With r²SCAN+U, we obtain for CoIrAsO6 (P-31c, #163) (remark: without LO-TO splitting) a maximum zone-center phonon frequency (no LO-TO splitting) of 703 cm^-1.
With HSE06+BSE, we obtain for KBaSF (P4/nmm) a lowest direct exciton binding energy of 0.671 eV, a photon energy of the first optically allowed exciton resonance of 3.119 eV and a BSE refractive index at 589 nm of 2.140.
Calculations on InAl4Sb5 (Imm2, #44) (600 K) with r²SCAN+rVV10 yield a third-order anharmonic force in classically sampled thermal configurations as a percent of the harmonic force of 24, a four-phonon scattering as a percentage of all scattering of heat-carrying phonons of 23 and a percentage of κ_lat carried by phonon coherences of 2.
With r²SCAN, we obtain for LiIr2Zn4 (I4/mmm, #139) a calculated density of 10.51 g cm⁻³, a decomposition energy ΔE_d (compound minus competing phases) of 43 meV atom⁻¹, a cohesive energy (E_coh) of 3.40 eV atom⁻¹ and a D(E_F) of 0.33 per eV per atom.